{"compound": "Cs4B6Sb11", "space_group": "F23, No. 196", "system": "temperature: 300", "method": "r²SCAN", "four-phonon scattering fraction for heat-carrying modes at 300 K from the Boltzmann transport equation with r2SCAN [%]": 8.0, "phonon mean free path at 50% cumulative lattice thermal conductivity at 300 K (BTE, r2SCAN) [nm]": 20.7}